When CrSeCl [#59] is calculated with r2SCAN+rVV10 (remark: without scattering by spins), the lattice thermal conductivity along the a axis at 300 K from the Boltzmann transport equation with r2SCAN is 25.03 W/mK, the lattice thermal conductivity along the b axis at 300 K (BTE, r2SCAN) is 12.97 W/mK, the c-axis lattice thermal conductivity at 300 K from the Boltzmann transport equation with r2SCAN is 1.15 W/mK, the κ_L (avg., isotopically pure, 300 K, r2SCAN-BTE) is 13.88 W/mK and the maximum over directions of the lattice thermal conductivity (LTC) at 300 K using r²SCAN with a dispersion correction is 25.0 W/mK. When La4Ti3O12 [#148] is calculated with r2SCAN, the lattice thermal conductivity along the a axis at 300 K from the Boltzmann transport equation with r2SCAN is 2.85 W/mK, the lattice thermal conductivity along the b axis at 300 K (BTE, r2SCAN) is 2.85 W/mK, the c-axis lattice thermal conductivity at 300 K from the Boltzmann transport equation with r2SCAN is 2.58 W/mK, the phonon mean free path at which the normalized cumulative κ_L reaches 0.5 (BTE with r2SCAN, T = 300 K) is 24.7 nm, the κ_L (avg., isotopically pure, 300 K, r2SCAN-BTE) is 2.76 W/mK and the four-phonon contribution to the total scattering rate of heat-carrying phonons at 300 K (BTE, r2SCAN) is 13.5 %. When Mo2SbAs3O12 [Pm] is calculated with r2SCAN, the lattice thermal conductivity along the a axis at 300 K from the Boltzmann transport equation with r2SCAN is 2.48 W/mK, the lattice thermal conductivity along the b axis at 300 K (BTE, r2SCAN) is 4.75 W/mK, the c-axis lattice thermal conductivity at 300 K from the Boltzmann transport equation with r2SCAN is 3.19 W/mK, the phonon mean free path at which the normalized cumulative κ_L reaches 0.5 (BTE with r2SCAN, T = 300 K) is 8.9 nm, the κ_L (avg., isotopically pure, 300 K, r2SCAN-BTE) is 3.49 W/mK and the four-phonon contribution to the total scattering rate of heat-carrying phonons at 300 K (BTE, r2SCAN) is 11.5 %. When SrIr2P2 [#154] is calculated with r2SCAN, the lattice thermal conductivity along the a axis at 300 K from the Boltzmann transport equation with r2SCAN is 5.40 W/mK, the lattice thermal conductivity along the b axis at 300 K (BTE, r2SCAN) is 5.40 W/mK, the c-axis lattice thermal conductivity at 300 K from the Boltzmann transport equation with r2SCAN is 9.43 W/mK, the phonon mean free path at which the normalized cumulative κ_L reaches 0.5 (BTE with r2SCAN, T = 300 K) is 61.7 nm, the κ_L (avg., isotopically pure, 300 K, r2SCAN-BTE) is 6.79 W/mK and the four-phonon contribution to the total scattering rate of heat-carrying phonons at 300 K (BTE, r2SCAN) is 3.0 %.